Calculated properties

Q: What does r2SCAN give for monoclinic NiRh2CoLa2 (space group C2/m) (+1.6% [010] uniaxial strain)?
A: The lowest zone-centre optic mode frequency (negative when imaginary) is 83.43 1/cm.

Task: estimate the HSE06 result for cubic RhIrZrMg (space group F-43m).
Answer: lowest zone-centre optic mode frequency (negative when imaginary) 165.2 1/cm

Q: What does PBEsol give for cubic Cr3Si (space group Pm-3n) ((111) biaxial strain, ε = -3%)?
A: The lowest zone-centre optic mode frequency (negative when imaginary) is 220.3 1/cm.

Q: What does r2SCAN give for HgZn4Te5 (space group R3m) (at 0.5 GPa)?
A: The lowest zone-centre optic mode frequency (negative when imaginary) is 20.50 1/cm.

Task: estimate the PBEsol result for rhombohedral Al4InN2P3 (space group R3m) (+3% (10-10) biaxial strain, out-of-plane dimension fixed).
Answer: lowest zone-centre optic mode frequency (negative when imaginary) 59.88 1/cm

Task: estimate the r2SCAN result for Sr2CaPbS4 (space group P2/m).
Answer: lowest zone-centre optic mode frequency (negative when imaginary) 55.26 1/cm, average high-frequency dielectric constant 5.403 and long-wavelength index of refraction (isotropic average) 2.324

Task: estimate the PET-MAD-S 1.6 (machine-learned potential) result for cubic AgPd4Sr (space group F-43m).
Answer: lowest zone-centre optic mode frequency (negative when imaginary) 60.31 1/cm

Q: What does PET-OMat-S (machine-learned potential) give for CeFeGe3 (space group I4mm) (at 5 GPa)?
A: The lowest zone-centre optic mode frequency (negative when imaginary) is 107.9 1/cm.